[MACE-MPA-0 (machine-learned potential)] intermetallic LaPd4Al2 (space group I4/mmm): unit cell volume = 248.1 Å³, number of atoms in the cell = 14, volume per atom = 17.72 Å³
[vdW-DF-cx] rock-salt ScN (space group Fm-3m): unit cell volume (Z = 4) = 90.16 Å³
[r2SCAN+rVV10] pyrite-type SnN2: volume of the conventional unit cell = 130.9 Å³, number of atoms in the cell = 12
[GGA-PBEsol] Zn2Be2Te3S (space group Cm): unit cell volume = 360.6 Å³, number of atoms in the cell = 16
[MS1] cesium thallium tantalum chloride CsTlTaCl6 (space group P3m1): volume of the conventional unit cell (Z = 1) = 283.6 Å³
[r²SCAN] Cd2RbK3Cl4Br4 (space group Amm2): unit-cell volume (28 atoms) = 900.6 Å³, volume per atom = 32.16 Å³
[SevenNet-0 (machine-learned potential)] manganese germanide Mn2Ge (space group P6_3/mmc): conventional cell volume = 76.70 Å³, number of atoms in the cell = 6, volume per atom = 12.78 Å³
[r2SCAN+U] calcium iron rhodium oxide Ca2FeRhO6 (space group P2_1/c): cell volume = 225.2 Å³, number of atoms in the cell = 20
[r2SCAN+U] W2Zn3Pb2SrO12 (space group I4_1/acd): unit cell volume (160 atoms) = 2131 Å³, volume per atom = 13.32 Å³
[r²SCAN] calcium lead titanium oxide Ca3PbTi4O12 (space group R-3): unit cell volume (hexagonal axes, 120 atoms) = 1578 Å³
[optB86b-vdW] TiTeSe4 (space group Cmcm): volume of the unit cell (Z = 4) = 620.4 Å³
[GGA-PBE] B20 MnSi (space group P213): volume of the conventional unit cell = 92.86 Å³, number of atoms in the cell = 8
[r²SCAN] Ta3Re (space group P4/mmm): cell volume V (4 atoms) = 68.20 Å³
[PET-MAD-S 1.6+D3(BJ) (machine-learned potential)] CdSiCl6 (space group R-3): cell volume (hexagonal axes, 24 atoms) = 518.4 Å³
[vdW-DF-cx] magnesium aluminum hydride MgAl2H8 (space group C2): unit cell volume (Z = 2) = 229.0 Å³
[rev-vdW-DF2] B1 PbSe: unit-cell volume (Z = 4) = 234.8 Å³
[HSE06] barium strontium cobalt oxide BaSr2Co3O6 (space group C2): unit cell volume = 379.2 Å³, number of formula units Z = 2
[HSE06] bismuth iron oxide BiFeO3 (space group Pna2_1): unit cell volume (Z = 4) = 273.4 Å³
[r2SCAN+U] strontium indium neptunium oxide Sr2InNpO6 (space group P2_1/c): unit cell volume = 292.4 Å³, number of atoms in the cell = 20
[r2SCAN+rVV10] cesium titanium arsenide Cs2TiAs2 (space group Ibam): unit-cell volume (Z = 4) = 733.6 Å³
[r2SCAN+rVV10] Ba2Mn2SbAs3 (space group Imm2): conventional cell volume = 421.9 Å³, number of formula units Z = 2
[GGA-PBEsol] tin oxide Sn2O3 (space group P2_1/c): cell volume V = 278.2 Å³, number of atoms in the cell = 20
[r²SCAN] Chevrel-phase Mo3Te4: volume of the unit cell (hexagonal axes) = 1109 Å³, number of formula units Z = 6
[r2SCAN+U] lead manganese fluoride PbMnF6 (space group R-3): volume of the unit cell (hexagonal axes) = 368.9 Å³, number of atoms in the cell = 24, volume per atom = 15.37 Å³